{"compound": "Ag3Ga(PO4)2", "space_group": "No. 12", "method": "DFT-r2SCAN", "distance to the convex hull [meV per atom]": 14, "energy of cohesion [eV/atom]": 4.61, "mass density [g/cm3]": 5.86}
{"compound": "Ga2BP3", "space_group": "No. 44", "method": "DFT-PBEsol", "theoretical bandgap energy [eV]": 0.66}